First-principles data

TiPt8 (I4/mmm), dilute Te solute by DFT-r2SCAN (remark: it replaces Ti) -> dissolution enthalpy under solute-saturated conditions 1.25 eV, volume change 7.3 Å³ per solute atom
chalcopyrite CuInSe2 (I-42d), dilute Sn solute by DFT-r2SCAN (remark: it replaces In) -> dissolution enthalpy under solute-saturated conditions 0.71 eV, volume change 7.1 Å³ per solute atom
Ti3SiN2 (P63/mmc), dilute Al solute by DFT-r2SCAN (remark: it replaces Si) -> dissolution enthalpy under solute-saturated conditions 0.11 eV, volume change 2.7 Å³ per solute atom
V3Se4 (C2/m, #12), dilute Sn solute by DFT-r2SCAN (remark: it replaces V) -> dissolution enthalpy under solute-saturated conditions 0.89 eV, volume change 15.9 Å³ per solute atom
Y5Ge3 (P63/mcm), dilute Ni solute by DFT-r2SCAN (remark: it replaces Ge) -> dissolution enthalpy under solute-saturated conditions 0.66 eV, volume change -3.2 Å³ per solute atom
Mo5Ge3 (I4/mcm, #140), dilute Cr solute by DFT-r2SCAN (remark: it replaces Mo) -> dissolution enthalpy under solute-saturated conditions 0.00 eV, volume change -3.0 Å³ per solute atom, impurity magnetic moment 2.0 Bohr magnetons
ordered InSb0.25As0.75 (P-43m, #215), dilute V solute by r²SCAN+rVV10 (remark: it replaces In) -> dissolution enthalpy under solute-saturated conditions 1.32 eV, volume change -12.1 Å³ per solute atom, impurity magnetic moment 1.9 Bohr magnetons
Y2C3 (I-43d), dilute Zr solute on Y's site by DFT-r2SCAN -> dissolution enthalpy under solute-saturated conditions 1.06 eV, volume change -5.8 Å³ per solute atom
MgNi3B2 (P6422, #181), dilute C substitutional on B (C_{B}) by DFT-r2SCAN -> dissolution enthalpy under solute-saturated conditions 0.91 eV, volume change -1.4 Å³ per solute atom
rock-salt ZrN (Fm-3m), dilute Si solute by DFT-r2SCAN (remark: it replaces Zr) -> dissolution enthalpy under solute-saturated conditions 3.37 eV, volume change -6.5 Å³ per solute atom
Fe2P-type Pd2Ge, dilute Au solute by DFT-r2SCAN (remark: it replaces Pd) -> dissolution enthalpy under solute-saturated conditions 0.08 eV, volume change 3.3 Å³ per solute atom
MgZr5N6 (C2/m), dilute La solute by DFT-r2SCAN (remark: it replaces Mg) -> dissolution enthalpy under solute-saturated conditions 1.39 eV, volume change 14.4 Å³ per solute atom
Ti2Ge3Si (Pmma), dilute Nb solute by DFT-r2SCAN (remark: it replaces Ti) -> dissolution enthalpy under solute-saturated conditions 0.43 eV, volume change 1.7 Å³ per solute atom
D019 Fe3Sn, dilute Cu solute by DFT-r2SCAN (remark: it replaces Fe) -> dissolution enthalpy under solute-saturated conditions 0.25 eV, volume change 0.2 Å³ per solute atom
epsilon-Ag3Sn (Pmmn, #59), dilute Ti solute by DFT-r2SCAN (remark: it replaces Ag) -> dissolution enthalpy under solute-saturated conditions 0.82 eV, volume change -0.9 Å³ per solute atom
EuOI (P4/nmm, #129), dilute Nb solute by r²SCAN+rVV10 (remark: it replaces Eu) -> dissolution enthalpy under solute-saturated conditions -0.77 eV, volume change 0.1 Å³ per solute atom
Gd2BiO2 (I4/mmm), dilute Cu solute by DFT-r2SCAN (remark: it replaces Bi) -> dissolution enthalpy under solute-saturated conditions 0.69 eV, volume change 2.3 Å³ per solute atom
La3Ni3Zn (Cmcm, #63), dilute Sn solute by DFT-r2SCAN (remark: it replaces Zn) -> dissolution enthalpy under solute-saturated conditions 0.66 eV, volume change 10.6 Å³ per solute atom
Zr2TaRu5Si2 (P4/mbm, #127), dilute P solute by DFT-r2SCAN (remark: it replaces Si) -> dissolution enthalpy under solute-saturated conditions 0.48 eV, volume change -0.5 Å³ per solute atom
Nb3Te4 (P63/m), dilute Rh solute by r²SCAN+rVV10 (remark: it replaces Nb) -> dissolution enthalpy under solute-saturated conditions 0.88 eV, volume change -1.1 Å³ per solute atom
NiBi (Cmcm, #63), dilute P solute by DFT-r2SCAN (remark: it replaces Bi) -> dissolution enthalpy under solute-saturated conditions 1.12 eV, volume change -2.9 Å³ per solute atom
Ti3SiN (Cmcm, #63), dilute Ag solute by DFT-r2SCAN (remark: it replaces Si) -> dissolution enthalpy under solute-saturated conditions 0.64 eV, volume change 6.2 Å³ per solute atom
ScTi2N3 (Immm, #71), dilute Si solute by DFT-r2SCAN (remark: it replaces Sc) -> dissolution enthalpy under solute-saturated conditions 2.35 eV, volume change -6.0 Å³ per solute atom
beta-Mn3Al9Si, dilute P solute by DFT-r2SCAN (remark: it replaces Si) -> dissolution enthalpy under solute-saturated conditions 1.22 eV, volume change -2.9 Å³ per solute atom
Ti3AlC4 (Pm-3m, #221), dilute O substitutional on C (O_{C}) by DFT-r2SCAN -> dissolution enthalpy under solute-saturated conditions -1.23 eV, volume change -1.9 Å³ per solute atom
CaMg2Au (Cmcm), dilute Zn solute by DFT-r2SCAN (remark: it replaces Au) -> dissolution enthalpy under solute-saturated conditions -0.02 eV, volume change -0.9 Å³ per solute atom